{"compound": "CoZnCa3O6", "space_group": "C2/c, #15", "method": "r2SCAN+U", "calculated E_g (direct) [eV]": 0.84}